Task: estimate the PET-MAD-S 1.6 (machine-learned potential) result for CdInGaSnAs4 (space group I-4, #82).
Answer: volume of the unit cell (Z = 2) 430.5 Å³

Q: What does DFT-r2SCAN give for Hf4FeSi (space group P4/mcc, #124)?
A: The unit-cell volume (Z = 2) is 222.5 Å³.

Task: estimate the r2SCAN+rVV10 result for TlErSnCl6 (space group P312, #149).
Answer: unit cell volume (9 atoms) 285.4 Å³

Q: What does DFT-r2SCAN give for CaNiSb (space group Pnma)?
A: The volume of the unit cell (12 atoms) is 247.2 Å³ and the volume per atom is 20.60 Å³.

Q: What does SevenNet-0 (machine-learned potential) give for Mg3Y2Cu (space group P63/mmc, #194)?
A: The volume of the unit cell is 280.4 Å³ and the number of atoms in the cell is 12.

Task: estimate the DFT-r2SCAN result for La12BiMg3Al5Se27 (space group P3, #143).
Answer: unit cell volume 1285 Å³ and number of atoms in the cell 48

Q: What does AM05 give for SnGe2Si6C (space group Cm)?
A: The unit cell volume is 395.6 Å³ and the number of atoms in the cell is 20.

Q: What does DFT-HSE06 give for Ir4Ga3Ge (space group P4/mmm, #123)?
A: The unit cell volume is 111.7 Å³ and the number of formula units Z is 1.

Q: What does MACE-MPA-0 (machine-learned potential) give for hexagonal close-packed Sn?
A: The cell volume V is 54.95 Å³ and the number of atoms in the cell is 2.

Q: What does DFT-PBEsol give for Y2Ag2Te3Se (space group Cm, #8)?
A: The volume of the unit cell is 431.3 Å³ and the number of formula units Z is 2.

Q: What does rMS-RPBEl give for Sc2BiGaO (space group P4/mmm, #123)?
A: The unit cell volume is 100.2 Å³ and the number of atoms in the cell is 5.

Task: estimate the DFT-r2SCAN result for Nb2O3F3 (space group C2/c, #15).
Answer: unit cell volume (32 atoms) 500.2 Å³

Task: estimate the DFT-PBEsol result for Mn2Se3 (space group R-3, #148).
Answer: conventional cell volume (hexagonal axes) 532.4 Å³, number of atoms in the cell 30 and volume per atom 17.75 Å³

Task: estimate the DFT-PBEsol result for B2S3 (space group Cmc21).
Answer: volume of the conventional unit cell (20 atoms) 278.2 Å³ and volume per atom 13.91 Å³

Q: What does DFT-PBE give for Ag2Ni3Sn2 (space group C2/m, #12)?
A: The unit cell volume is 246.9 Å³, the number of formula units Z is 2 and the volume per atom is 17.64 Å³.

Q: What does DFT-PBE give for NbVC (space group P3m1)?
A: The unit cell volume (3 atoms) is 37.79 Å³ and the volume per atom is 12.60 Å³.

Task: estimate the DFT-r2SCAN result for CdBeZn2S4 (space group I-42m, #121).
Answer: unit-cell volume (16 atoms) 309.7 Å³ and volume per atom 19.36 Å³

Task: estimate the DFT-HSE06 result for Cr2Co2NiPt3 (space group Fmmm, #69) (remark: doubtful: the cell isn't fully relaxed).
Answer: conventional cell volume 452.3 Å³ and number of atoms in the cell 32

Task: estimate the DFT-PBEsol result for H4MnNBr3 (space group P63) (remark: not the ground state).
Answer: unit-cell volume (18 atoms) 313.7 Å³

Q: What does DFT-PBE give for Ta2VMoP4 (space group Pm, #6)?
A: The unit cell volume (Z = 1) is 121.8 Å³.

Task: estimate the DFT-PBEsol result for B2AsSb (space group R3m, #160).
Answer: unit-cell volume (hexagonal axes, Z = 3) 189.1 Å³ and volume per atom 15.75 Å³

Q: What does DFT-r2SCAN give for CaO (space group Pm-3m)?
A: The cell volume (Z = 1) is 24.46 Å³.

Task: estimate the DFT-r2SCAN result for corundum-type Mg4Nb2O9.
Answer: unit cell volume 322.8 Å³ and number of atoms in the cell 30

Q: What does r2SCAN+rVV10 give for Ru2N2F3 (space group C2/c)?
A: The unit cell volume (Z = 4) is 308.3 Å³.

Task: estimate the DFT-PBEsol result for PbSn2Se2Te (space group P3m1, #156).
Answer: cell volume V 171.2 Å³, number of formula units Z 1 and volume per atom 28.53 Å³

Q: What does r2SCAN+U give for LiCoCrO3(PO4) (space group P1, #1)?
A: The conventional cell volume is 126.3 Å³ and the number of formula units Z is 1.

Q: What does DFT (LDA) give for bcc Ru?
A: The volume of the conventional unit cell (2 atoms) is 27.05 Å³ and the volume per atom is 13.52 Å³.

Q: What does SevenNet-l3i5 (machine-learned potential) give for Al6AsN5 (space group P31m)?
A: The conventional cell volume is 146.1 Å³ and the number of atoms in the cell is 12.

Task: estimate the DFT-PBEsol result for USb (space group Fm-3m, #225).
Answer: volume of the unit cell 226.1 Å³ and number of formula units Z 4

Q: What does r2SCAN+rVV10 give for Pt11Te13 (space group P3m1)?
A: The cell volume V (72 atoms) is 1670 Å³.

Q: What does r2SCAN+rVV10 give for BaAu2GeSe4 (space group I222)?
A: The unit cell volume (Z = 2) is 440.2 Å³ and the volume per atom is 27.51 Å³.

Task: estimate the MACE-MPA-0 (machine-learned potential) result for In3Al3GaP2As5 (space group Cm, #8).
Answer: unit-cell volume 701.6 Å³, number of atoms in the cell 28 and volume per atom 25.06 Å³